Computed values

| formula | symmetry | case | functional | result |
|---|---|---|---|---|
| YLiS₂ | R3̄m | - | GGA-PBEsol | single-crystal elastic constant C44 24.41 GPa; highest zone-center phonon frequency of the computed cell 308.7 cm⁻¹; Poisson's ratio from the Hill-averaged bulk and shear moduli 0.242; longitudinal sound speed in the polycrystalline material 5.327 km s⁻¹; transverse wave speed c_T in a polycrystalline solid 3.107 km s⁻¹; Debye temperature from elastic constants 380.6 K |
| AlBP₂ | P3m1 | +1.5% [11̄00] uniaxial strain | GGA-PBEsol | arithmetic mean of the Voigt and Reuss shear moduli 70.71 GPa; E_Hill 173.1 GPa; strain energy E_s 1.978 meV per atom; longitudinal stress in uniaxial tension (+) or compression (−) 2.682 GPa; Poisson's ratio from the Hill-averaged bulk and shear moduli 0.224 |